Comparing methods with experiment: entropy at 300 K

### AlB2-type VB2 (P6/mmm)
| source | value | notes |
|---|---|---|
| lab | 30.12 J/(mol K) | standard entropy, 298.15 K |
| GGA-PBE | 31.92 J/(K mol VB2) | calculated |
| GGA-PBEsol | 30.69 J/(K mol VB2) | calculated |
| PET-OMAD-S (machine-learned potential) | 31.98 J/(K mol VB2) | calculated |

### rock-salt HfN (Fm-3m)
| source | value | notes |
|---|---|---|
| lab | 45 J/(mol K) | standard entropy, 298 K |
| lab | 45.2 J/(mol K) | standard entropy, cubic, 298 K |
| GGA-PBEsol | 44.14 J/(K mol HfN) | calculated |
| GGA-PBE | 46.14 J/(K mol HfN) | calculated |
| PET-OMAD-S (machine-learned potential) | 44.52 J/(K mol HfN) | calculated |
| r2SCAN meta-GGA | 45.76 J/(K mol HfN) | calculated |

### CdSiP2 chalcopyrite
| source | value | notes |
|---|---|---|
| lab | 122.2 J/(mol K) | standard entropy |
| PET-OMAD-S (machine-learned potential) | 109.2 J/(K mol CdSiP2) | calculated |
| r2SCAN meta-GGA | 105.2 J/(K mol CdSiP2) | calculated |
| GGA-PBEsol | 107.7 J/(K mol CdSiP2) | calculated |

### rock-salt RbF (Fm-3m)
| source | value | notes |
|---|---|---|
| lab | 78 J/(mol K) | standard entropy, 298 K |
| lab | 75.3 J/(mol K) | standard entropy, rock-salt, 298 K |
| lab | 73.7 J/(mol K) | standard entropy, 298 K |
| GGA-PBE | 83.28 J/(K mol RbF) | calculated |
| PET-OMAD-S (machine-learned potential) | 81.06 J/(K mol RbF) | calculated |
| GGA-PBEsol | 80.82 J/(K mol RbF) | calculated |
| DFT-LDA | 75.82 J/(K mol RbF) | calculated |

### rock-salt ZrN
| source | value | notes |
|---|---|---|
| lab | 9.3 cal/(mol K) | standard entropy, 298 K |
| lab | 9.23 cal/(mol K) | standard entropy, 298 K |
| lab | 38.89 J/(mol K) | standard entropy, 298 K |
| lab | 9.29 cal/(mol K) | standard entropy, S(298.15 K) - S(0 K) |
| GGA-PBEsol | 37.36 J/(K mol ZrN) | calculated |
| PET-OMAD-S (machine-learned potential) | 38.16 J/(K mol ZrN) | calculated |
| DFT-LDA | 36.92 J/(K mol ZrN) | calculated |

### fluorite CdF2
| source | value | notes |
|---|---|---|
| lab | 77.4 J/(mol K) | standard entropy, single crystal, 298 K |
| lab | 77 J/(mol K) | standard entropy, 298 K |
| lab | 19 cal/(mol K) | standard entropy, 298 K |
| GGA-PBEsol | 83.37 J/(K mol CdF2) | calculated |
| PET-OMAD-S (machine-learned potential) | 84.81 J/(K mol CdF2) | calculated |
| DFT-LDA | 78.81 J/(K mol CdF2) | calculated |
| r2SCAN meta-GGA | 79.98 J/(K mol CdF2) | calculated |

### antifluorite Li2Se (Fm-3m)
| source | value | notes |
|---|---|---|
| lab | 71.2 J/(mol K) | standard entropy, 298 K |
| lab | 71.13 J/(mol K) | standard entropy, 298.15 K |
| PET-OMAD-S (machine-learned potential) | 76.86 J/(K mol Li2Se) | calculated |
| GGA-PBE | 77.04 J/(K mol Li2Se) | calculated |
| GGA-PBEsol | 75 J/(K mol Li2Se) | calculated |

### rock-salt NaCl
| source | value | notes |
|---|---|---|
| lab | 17.2 cal/(mol K) | standard entropy, 298 K, heat capacity integration |
| lab | 72.13 J/(mol K) | standard entropy, halite, 298 K |
| lab | 72.14 J/(mol K) | standard entropy, halite, 298 K |
| lab | 72.5 J/(mol K) | standard entropy, halite, 298 K |
| DFT-LDA | 67.96 J/(K mol NaCl) | calculated |
| PET-OMAD-S (machine-learned potential) | 72.32 J/(K mol NaCl) | calculated |
| GGA-PBEsol | 71.8 J/(K mol NaCl) | calculated |
| GGA-PBE | 74.3 J/(K mol NaCl) | calculated |